Simulation summary

InVSe4 in P2/m / PBE+D3(BJ) / magnetic moment 0.44 μB per formula unit
TiIn in Pm-3m / AM05 (remark: doubtful) / magnetic moment 0.00 μB per formula unit
Ti3MoRuCo in P4mm / RPBE / magnetic moment 0.37 μB per formula unit
NdCoB2 in Pmn21 / DFT-PBE (remark: another spin order may be lower) / magnetic moment 3.53 μB per formula unit
Sr3Bi4 in Cmcm / DFT-r2SCAN / magnetic moment 0.00 μB per formula unit
Ni4Pd4Cu in I4mm / DFT-r2SCAN (remark: the magnetic order is undecided) / magnetic moment 4.19 μB per formula unit
Na3Cr2VTe6 in C2/m / r2SCAN+rVV10 / magnetic moment 8.07 μB per formula unit
CoNiCu in Imm2 / DFT-PBEsol (remark: another spin order may be lower) / magnetic moment 2.25 μB per formula unit
CoPd3 in P63/mmc / r2SCAN+rVV10 / magnetic moment 3.18 μB per formula unit
SrCu2GeSe4 in Ama2 / r2SCAN+rVV10 / magnetic moment 0.00 μB per formula unit
Mg16Te8SeS7 in I-4 / HSEsol / magnetic moment 0.00 μB per formula unit
W3Se4S2 in P-6m2 / rev-vdW-DF2 / magnetic moment 0.00 μB per formula unit
Fe3Ni in Cmmm / DFT-PBEsol / magnetic moment 7.56 μB per formula unit
Co6BSnPb in P4/nmm / DFT-r2SCAN (remark: another spin order may be lower) / magnetic moment 7.29 μB per formula unit
BaInPF in R-3m / DFT-r2SCAN / magnetic moment 0.00 μB per formula unit
FeO (iron monoxide) in C2/m / r2SCANh / magnetic moment 0.55 μB per formula unit
BiVCl6 in R-3 / LAK (remark: another spin order may be lower) / magnetic moment 2.0 μB per formula unit
V2Co3Rh3 in Pmmm / DFT-r2SCAN / magnetic moment 3.38 μB per formula unit
Ti23Te10 in C2/m / DFT-PBEsol / magnetic moment 0.00 μB per formula unit
Sc2O2S (scandium oxysulphide) in P-3m1 / DFT-r2SCAN / magnetic moment 0.00 μB per formula unit
Ti3Cr3C2N4 in P3m1 / DFT (LDA) (remark: doubtful; another spin order may be lower) / magnetic moment 2.15 μB per formula unit
monoclinic LiMnO2 in C2/m / r2SCAN+U / magnetic moment 0.00 μB per formula unit
Ga2AsSe in P4/mmm / DFT-r2SCAN / magnetic moment 0.00 μB per formula unit
Tm2Mo3Si4 in P21/c / DFT-r2SCAN (remark: 4f moments left out) / magnetic moment 0.00 μB per formula unit